Calculated properties

Co1 Mg1 O6 Si2 (C2/c) | r2SCAN+U | average net Bader charge per Mg atom 1.78 e | average net Bader charge per Co atom 1.44 e | average net Bader charge per Si atom 3.31 e | average net Bader charge per O atom -1.64 e
CsCu2F4 (C2/c) | r2SCAN+U | average net Bader charge per Cs atom 0.92 e | average net Bader charge per Cu atom 1.06 e | average net Bader charge per F atom -0.76 e
Ag1 Cl6 Os1 Rb1 (P1) | r2SCAN+rVV10 | average net Bader charge per Rb atom 0.88 e | average net Bader charge per Ag atom 0.62 e | average net Bader charge per Os atom 1.52 e | average net Bader charge per Cl atom -0.50 e
Cs2RbYCl6 (Pmmn) | r2SCAN+rVV10 | average net Bader charge per Cs atom 0.89 e | average net Bader charge per Rb atom 0.86 e | average net Bader charge per Y atom 2.17 e | average net Bader charge per Cl atom -0.80 e